HISS predicts that tetragonal Ti4V4C3N in I4mm has a cell volume V of 266.8 Å³, a number of atoms in the cell of 24 and a volume per atom of 11.12 Å³.
DFT (PBEsol) predicts that In4GaAlP6 in Cm has a cell volume V of 565.8 Å³, a number of atoms in the cell of 24 and a volume per atom of 23.57 Å³.
DFT (PBE) predicts that tetragonal V9FeC6 in I4/m has a cell volume V of 298.2 Å³ and a number of formula units Z of 2.
r²SCAN+rVV10 gives RbBaAs3 in C2/m a cell volume V of 661.6 Å³ and a number of atoms in the cell of 20.
DFT (PBEsol) gives Sc4AlN5 in R-3m a cell volume V (hexagonal axes) of 318.6 Å³ and a number of atoms in the cell of 30.
DFT (PBEsol) gives rhombohedral Cs3Sc2AlSb3H3 in R3 a cell volume V (hexagonal axes) of 1109 Å³ and a number of formula units Z of 3.
r²SCAN+rVV10 gives orthorhombic LuCoH3 in Cmcm a cell volume V (Z = 4) of 167.1 Å³.
r²SCAN+D3(BJ) predicts that monoclinic Pt4CuSn in C2/m has a cell volume V of 184.0 Å³ and a number of formula units Z of 2.
MACE-MPA-0+D3(BJ) (machine-learned potential) gives Mg4ZnO5 in I4/mmm a cell volume V (20 atoms) of 189.4 Å³.
PBEsol+D3(BJ) gives alpha-alumina in R-3c a cell volume V (hexagonal axes, Z = 6) of 255.1 Å³.
r²SCAN+U predicts that tetragonal CrSnVO6 in P42nm has a cell volume V of 189.7 Å³ and a number of atoms in the cell of 18.
DFT (r2SCAN) predicts that orthorhombic Au3Sn in Cmcm has a cell volume V (Z = 4) of 326.2 Å³ and a volume per atom of 20.38 Å³.
DFT (r2SCAN) gives monoclinic Y6ScInN8 in P2/m a cell volume V of 224.2 Å³ and a number of formula units Z of 1.
rev-vdW-DF2 predicts that trigonal VHfPtSe6 in P3m1 has a cell volume V (Z = 1) of 199.4 Å³.
DFT (r2SCAN) gives trigonal NaTl4 in P-3m1 a cell volume V (Z = 1) of 147.2 Å³.
vdW-DF3-opt2 predicts that rhombohedral Hf2Ti3Ir in R-3m has a cell volume V (hexagonal axes) of 317.3 Å³ and a number of formula units Z of 3.